Calculated properties

r2SCAN run on monoclinic Al6MgO10 (space group Cm, #8) finished: electron Frohlich coupling = 2.36, electron polaron binding = 242 meV, mean longitudinal polar phonon = 100 meV
r2SCAN+rVV10 and r2SCAN run on hexagonal Ba3As2P (space group P-62m, #189) finished: electron Frohlich coupling = 0.917, electron polaron binding = 20 meV, electron polaron mass = 0.35 m_e, hole Frohlich coupling = 1.43, hole polaron binding = 31 meV, hole polaron mass = 1.2 m_e
r2SCAN run on delafossite CuYO2 (space group R-3m, #166) finished: electron Frohlich coupling = 1.63, electron polaron binding = 92 meV, electron polaron mass = 0.96 m_e, mean longitudinal polar phonon = 55 meV
r2SCAN run on MgAl2(PO4)2(OH)2·8H2O (space group P-1) finished: electron Frohlich coupling = 2.31, electron polaron binding = 204 meV, electron polaron mass = 0.80 m_e, hole Frohlich coupling = 9.35, mean longitudinal polar phonon = 85 meV
r2SCAN run on orthorhombic KAl(CO3)(OH)2 (space group Cmcm, #63) finished: electron Frohlich coupling = 3.08, electron polaron binding = 195 meV, electron polaron mass = 1.2 m_e, hole Frohlich coupling = 8.42, mean longitudinal polar phonon = 61 meV
r2SCAN run on monoclinic GaKP4O12 (space group C2/m, #12) finished: electron Frohlich coupling = 3.07, electron polaron binding = 197 meV, electron polaron mass = 1.1 m_e, hole Frohlich coupling = 11.7, mean longitudinal polar phonon = 61 meV
r2SCAN+rVV10 and r2SCAN run on PtS2 (space group R-3m) finished: electron Frohlich coupling = 0.077, electron polaron binding = 3.2 meV, electron polaron mass = 0.51 m_e, hole Frohlich coupling = 0.115, hole polaron binding = 4.7 meV, hole polaron mass = 1.0 m_e
r2SCAN+rVV10 and r2SCAN run on monoclinic In2S5 (space group Cc, #9) finished: electron Frohlich coupling = 1.58, electron polaron binding = 29 meV, electron polaron mass = 0.44 m_e, mean longitudinal polar phonon = 18 meV
r2SCAN run on monoclinic Ga3InN4 (space group Cm, #8) finished: electron Frohlich coupling = 0.359, electron polaron binding = 30 meV, electron polaron mass = 0.15 m_e, hole Frohlich coupling = 1.05, hole polaron binding = 89 meV, mean longitudinal polar phonon = 84 meV
r2SCAN run on cubic Ga5Lu3O12 (space group Ia-3d, #230) finished: electron Frohlich coupling = 1.51, electron polaron binding = 103 meV, electron polaron mass = 0.43 m_e, hole Frohlich coupling = 5.22, hole polaron binding = 376 meV, hole polaron mass = 17 m_e
r2SCAN run on cubic PdRb2F6 (space group Fm-3m, #225) finished: electron Frohlich coupling = 9.86, hole Frohlich coupling = 22.0, mean longitudinal polar phonon = 22 meV
r2SCAN run on monoclinic In2Cu2TeS3 (space group C2, #5) finished: electron Frohlich coupling = 0.131, electron polaron binding = 4.1 meV, electron polaron mass = 0.076 m_e, hole Frohlich coupling = 0.398, hole polaron binding = 13 meV, mean longitudinal polar phonon = 31 meV
r2SCAN run on Zn3ScGaO6 (space group R3m) finished: electron Frohlich coupling = 1.33, electron polaron binding = 95 meV, electron polaron mass = 0.42 m_e, hole Frohlich coupling = 3.88, hole polaron binding = 286 meV, hole polaron mass = 14 m_e
r2SCAN+rVV10 and r2SCAN run on tetragonal Mg5TeSe4 (space group I-4m2, #119) finished: electron Frohlich coupling = 0.684, electron polaron binding = 28 meV, electron polaron mass = 0.25 m_e, mean longitudinal polar phonon = 41 meV
r2SCAN run on cubic InIrZrMg (space group F-43m, #216) finished: electron Frohlich coupling = 0.651, electron polaron binding = 15 meV, electron polaron mass = 1.2 m_e, hole Frohlich coupling = 0.502, hole polaron binding = 12 meV, hole polaron mass = 0.75 m_e
r2SCAN+rVV10 and r2SCAN run on tetragonal Al2SrTe4 (space group I422, #97) finished: electron Frohlich coupling = 0.876, electron polaron binding = 18 meV, electron polaron mass = 0.34 m_e, mean longitudinal polar phonon = 21 meV
r2SCAN run on cubic Al3Na4Ge3O12Br (space group P-43n, #218) finished: electron Frohlich coupling = 2.71, electron polaron binding = 143 meV, electron polaron mass = 0.80 m_e, hole Frohlich coupling = 15.6, mean longitudinal polar phonon = 51 meV
r2SCAN+rVV10 and r2SCAN run on orthorhombic Bi2MgCa2 (space group Cmc2_1, #36) finished: electron Frohlich coupling = 0.637, electron polaron binding = 13 meV, electron polaron mass = 0.33 m_e, hole Frohlich coupling = 0.493, hole polaron binding = 10 meV, hole polaron mass = 0.22 m_e
r2SCAN+rVV10 and r2SCAN run on orthorhombic PdBaS2 (space group Cmcm, #63) finished: electron Frohlich coupling = 2.02, electron polaron binding = 36 meV, electron polaron mass = 0.80 m_e, hole Frohlich coupling = 3.82, hole polaron binding = 71 meV, mean longitudinal polar phonon = 17 meV
r2SCAN run on La2W3O12 (space group C2/c) finished: electron Frohlich coupling = 4.29, electron polaron binding = 250 meV, electron polaron mass = 6.1 m_e, mean longitudinal polar phonon = 55 meV
r2SCAN run on tetragonal NbRhO4 (space group I4_1md, #109) finished: electron Frohlich coupling = 2.76, electron polaron binding = 149 meV, electron polaron mass = 5.7 m_e, hole Frohlich coupling = 1.80, hole polaron binding = 96 meV, hole polaron mass = 2.0 m_e
r2SCAN run on trigonal BiGeSbO6 (space group P-31c, #163) finished: electron Frohlich coupling = 1.89, electron polaron binding = 110 meV, electron polaron mass = 0.62 m_e, hole Frohlich coupling = 2.29, hole polaron binding = 134 meV, hole polaron mass = 1.0 m_e
r2SCAN+rVV10 and r2SCAN run on orthorhombic PdRb2Te2 (space group Immm, #71) finished: electron Frohlich coupling = 1.34, electron polaron binding = 17 meV, electron polaron mass = 0.63 m_e, hole Frohlich coupling = 1.75, hole polaron binding = 22 meV, mean longitudinal polar phonon = 12 meV